crystal	symmetry	system	theory	remark	result
Cd<sub>3</sub>Te<sub>4</sub>Zn	P-43m, #215	Cd vacancy defect (VCd), growth conditions giving the lowest defect formation energy	r2SCAN+rVV10 with HSE06 band edges	-	formation energy with Fermi level at valence band top (charge +2) 1.86 eV; formation energy with Fermi level at valence band top (charge 0) 1.85 eV; formation energy with Fermi level at valence band top (charge -1) 2.10 eV; formation energy with Fermi level at valence band top (charge -2) 2.64 eV
Rb2SeI2Cl4	I4/m	I vacancy, in equilibrium with the phases into which the crystal would decompose	r2SCAN+rVV10 with HSE06 band edges	-	formation energy with Fermi level in mid gap 0.70 eV
BeCsMnSe<sub>3</sub>	Cmcm, #63	-	HSE06	-	calculated band gap 0.0 eV
Ag<sub>2</sub>BGaO<sub>4</sub>	I-4, #82	(100)-oriented surface, 9.7 Å thick film	PBEsol	-	surface ionization energy 5.5 eV
BaAsF	Cmcm	-	PBEsol+D3(BJ)	doubtful: the k-mesh, or the interpolation on it, may be too coarse	density of states within about 0.2 eV of the Fermi level 0.174 states/eV per atom
Br<sub>2</sub>Ti	C2/m, #12	neutral Br vacancy defect (VBr) (site 2 of 2), 36 atoms/cell	r2SCAN	-	calculated gap between filled and empty levels 0.318 eV
CsTiW2O8	C2/m	-	r2SCAN+U shifted to the HSE06 gap	-	calculated onset above band gap 0.39 eV; onset of direct absorption at 10 per μm 3.28 eV; direct absorption at 589 nm 0.00 per μm; efficiency of an ideal solar cell 0.5 μm thick by direct absorption 10.1 %
Al<sub>2</sub>BGaN<sub>4</sub>	I-42m, #121	under biaxial strain of -3% in the (001) plane, other dimensions fixed	r2SCANh	-	calculated smallest direct gap 4.506 eV
CoMn<sub>3</sub>Nb<sub>2</sub>	R-3m, #166	-	r2SCAN	-	quadrupole coupling size (Mn) 12.0 MHz; highest NQR line (Mn) 3.45 MHz; field gradient Vzz (Co) -2.95 ×10²¹ V/m²; field gradient's asymmetry (Co) 0.41; quadrupole coupling size (Co) 30.0 MHz; highest NQR line (Co) 6.32 MHz
BeCeGeH	P4/nmm, #129	-	r2SCAN	-	site moments (Ce) 0.88 μB
SnPb3F4Br4	Cm	+1.6% uniaxial strain along [010], other dimensions held	rVV10	without LO-TO splitting	highest zone-center phonon frequency 323 cm-1
YZnNiSn2	I-4m2	on the lattice of YZnNiGe2	PBEsol	-	density of states within about 0.2 eV of the Fermi level 0.201 states/eV per atom